Simulation summary

1. CsTlGeTe5 [I4/mcm]: r2SCAN+rVV10 occupied Ge 4s band center relative to the valence band maximum -9.48 eV, 4p-projected electron count per Ge site in the occupied bands 2.4, 5s-projected electron count per Te site in the occupied bands 1.8, occupied Te 5s band center relative to the valence band maximum -10.95 eV, 5p-projected electron count per Te site in the occupied bands 4.2, occupied Te 5p band center relative to the valence band maximum -2.46 eV
2. SrMg5In2 [Immm]: r2SCAN modulus of elasticity in shear 22 GPa, Young's modulus E 55 GPa